Task: estimate the r²SCAN result for La<sub>2</sub>Ru<sub>2</sub>Zn<sub>3</sub> (C2/m).
Answer: ρ(300 K) 87 μΩ cm

Q: What does GGA-PBEsol give for MnCu<sub>7</sub> (Fm-3m)?
A: The ρ(300 K) is 8 μΩ cm.

Task: estimate the r²SCAN result for La4SiSe2S (P2/m).
Answer: ρ(300 K) 26 μΩ cm

Task: estimate the GGA-PBEsol result for TaZnNi (P6<sub>3</sub>/mmc).
Answer: ρ(300 K) 33 μΩ cm

Q: What does r²SCAN give for MoV<sub>2</sub>N (C2/m)?
A: The ρ(300 K) is 26 μΩ cm.

Q: What does r²SCAN give for γ-Ni<sub>2</sub>Zn<sub>11</sub>?
A: The ρ(300 K) is 9 μΩ cm.

Task: estimate the GGA-PBEsol result for NbZrCGe (P-6m2).
Answer: ρ(300 K) 44 μΩ cm

Q: What does r²SCAN give for ZrAuCuSn (Pmmm)?
A: The ρ(300 K) is 28 μΩ cm.

Q: What does PBEsol + SOC give for BaPtSi (P2<sub>1</sub>3)?
A: The ρ(300 K) is 43 μΩ cm.

Q: What does GGA-PBEsol give for YPt2Zn (I4/mmm)?
A: The ρ(300 K) is 13 μΩ cm.

Task: estimate the GGA-PBEsol result for AgCuZn<sub>2</sub> (I4/mmm).
Answer: ρ(300 K) 4 μΩ cm

Q: What does GGA-PBEsol give for Rh<sub>2</sub>CuAl (P4/mmm)?
A: The ρ(300 K) is 14 μΩ cm.